Computed values

C18H18O [P21, no. 4] was studied in r²SCAN+rVV10 shifted to the HSE06 gap, where its refractive index at 589 nm at 34° to the c axis equals 1.79, its real part of the refractive index for E ∥ b at 589 nm equals 1.84 and its n(589 nm) at 52° from the a axis equals 1.87.
Li3Tb2DyS6 [C2/m, no. 12] was studied in r²SCAN shifted to the HSE06 gap, where its n(589 nm, E ⊥ ab) equals 2.37, its real part of the refractive index for E ∥ b at 589 nm equals 2.49 and its refractive index n along [100] at λ = 589 nm equals 2.49.
Within r²SCAN+rVV10 shifted to the HSE06 gap, C2H4N8O2Rb2 [P21/c, no. 14] is found to have a n(589 nm) at 18° from the a axis of 1.57, a real part of the refractive index for E ∥ b at 589 nm of 1.75 and a refractive index at 589 nm at 21° to the c axis of 1.75.
Within r²SCAN+rVV10 shifted to the HSE06 gap, C7H12Cl3NO4 [P-1, no. 2] is found to have a n(589 nm) at 49° from the a axis of 1.58, a refractive index at 589 nm at 52° to the c axis of 1.64 and a n(589 nm) at 44° from the a axis of 1.68.
Ga4SnSb2Se [I-42m, no. 121] was studied in r²SCAN+rVV10 shifted to the HSE06 gap, where its refractive index perpendicular to the c axis at 589 nm equals 4.59 and its index of refraction along c at a wavelength of 589 nm equals 4.46.
Li3Tl3MgBr8 [R-3m] was studied in r²SCAN+rVV10 shifted to the HSE06 gap, where its refractive index perpendicular to the c axis at 589 nm equals 2.03 and its index of refraction along c at a wavelength of 589 nm equals 2.18.
Within r²SCAN+U shifted to the HSE06 gap, CaNi2F6 [P-31m, no. 162] is found to have a refractive index perpendicular to the c axis at 589 nm of 1.51 and an index of refraction along c at a wavelength of 589 nm of 1.49.
Na3Sr(CO3)(PO4) [P21] was studied in r²SCAN shifted to the HSE06 gap, where its real part of the refractive index for E ∥ b at 589 nm equals 1.54, its refractive index at 589 nm at 13° to the c axis equals 1.59 and its n(589 nm) at 15° from the a axis equals 1.60. Experiment gives it a refractive index of 1.565 (crawfordite, at 589 nm, greatest principal value).
Within r²SCAN+rVV10 shifted to the HSE06 gap, C20H16O2 [P-1, no. 2] is found to have a refractive index at 589 nm at 48° to the c axis of 1.71, a real part of the refractive index at 589 nm with the electric field 10° off the b axis of 2.05 and a refractive index at 589 nm at 42° to the c axis of 2.23.
Within r²SCAN shifted to the HSE06 gap, NaBaSc(BO3)2 [R-3, no. 148] is found to have a refractive index perpendicular to the c axis at 589 nm of 1.77 and an index of refraction along c at a wavelength of 589 nm of 1.71.
Within r²SCAN+U shifted to the HSE06 gap, Ca2Co3O8 [P-1] is found to have a refractive index at 589 nm at 24° to the c axis of 2.44, a n(589 nm) at 15° from the a axis of 2.71 and a real part of the refractive index at 589 nm with the electric field 24° off the b axis of 2.88.
Within r²SCAN+rVV10 shifted to the HSE06 gap, uranyl tellurite [Pbcm, no. 57] is found to have a refractive index n along [100] at λ = 589 nm of 2.14, a real part of the refractive index for E ∥ b at 589 nm of 2.12 and an index of refraction along c at a wavelength of 589 nm of 2.24. Experiment gives UTeO5 (schmitterite, Pca21) a refractive index of 2.05 (at 589 nm, middle principal value). Experiment gives UTeO5 (schmitterite) a refractive index of 2.05 (single crystal, at 589 nm, middle principal value).
NaBaYBr6 [P-31c, no. 163] was studied in r²SCAN+rVV10 shifted to the HSE06 gap, where its refractive index perpendicular to the c axis at 589 nm equals 1.80 and its index of refraction along c at a wavelength of 589 nm equals 1.79.
K5AsS4F2 [Amm2, no. 38] was studied in r²SCAN+rVV10 shifted to the HSE06 gap, where its refractive index n along [100] at λ = 589 nm equals 1.81, its real part of the refractive index for E ∥ b at 589 nm equals 1.80 and its index of refraction along c at a wavelength of 589 nm equals 1.82.
Within r²SCAN shifted to the HSE06 gap, KHo(CO3)2 [C2/c, no. 15] is found to have a refractive index at 589 nm at 25° to the c axis of 1.56, a real part of the refractive index for E ∥ b at 589 nm of 1.69 and a n(589 nm) at 45° from the a axis of 1.69.
Within r²SCAN shifted to the HSE06 gap, Na3EuTi2Nb2O12 [P1] is found to have a real part of the refractive index at 589 nm with the electric field 27° off the b axis of 2.11, an index of refraction along c at a wavelength of 589 nm of 2.15 and a n(589 nm) at 27° from the a axis of 2.18.
Ge7F16 [Cc, no. 9] was studied in r²SCAN+rVV10 shifted to the HSE06 gap, where its real part of the refractive index for E ∥ b at 589 nm equals 1.69, its n(589 nm) at 17° from the a axis equals 1.72 and its refractive index at 589 nm at 17° to the c axis equals 1.74.
Within r²SCAN shifted to the HSE06 gap, LiAgF2 [C2/m, no. 12] is found to have a refractive index at 589 nm at 6° to the c axis of 1.76, a refractive index at 589 nm nearly normal to the bc plane of 1.84 and a real part of the refractive index for E ∥ b at 589 nm of 1.89.
Within r²SCAN+U shifted to the HSE06 gap, Mg2Mn3O7 [P-1, no. 2] is found to have a real part of the refractive index at 589 nm with the electric field 35° off the b axis of 2.14, a n(589 nm) at 62° from the a axis of 2.35 and a refractive index at 589 nm at 27° to the c axis of 2.56.
Within r²SCAN shifted to the HSE06 gap, Cs2Zn3PuF12 [R-3m] is found to have a refractive index perpendicular to the c axis at 589 nm of 1.54 and an index of refraction along c at a wavelength of 589 nm of 1.51.
InBr2F [Immm, no. 71] was studied in r²SCAN+rVV10 shifted to the HSE06 gap, where its refractive index n along [100] at λ = 589 nm equals 2.03, its real part of the refractive index for E ∥ b at 589 nm equals 1.73 and its index of refraction along c at a wavelength of 589 nm equals 2.00.
C13H11CdNO7 [P-1, no. 2] was studied in r²SCAN+rVV10 shifted to the HSE06 gap, where its n(589 nm) at 35° from the a axis equals 1.66, its refractive index at 589 nm at 42° to the c axis equals 1.84 and its refractive index at 589 nm at 48° to the c axis equals 2.16.
C5H4BrCl2CuN [C2/c, no. 15] was studied in r²SCAN+rVV10 shifted to the HSE06 gap, where its n(589 nm) at 9° from the a axis equals 1.78, its real part of the refractive index for E ∥ b at 589 nm equals 1.81 and its 589 nm index of refraction with vibration direction nearly normal to (001) equals 1.85.
TlBiMn2Cl8 [P-1, no. 2] was studied in r²SCAN+U+rVV10 shifted to the HSE06 gap, where its n(589 nm) at 31° from the a axis equals 2.00, its refractive index at 589 nm at 52° to the c axis equals 2.03 and its refractive index at 589 nm at 39° to the c axis equals 2.04.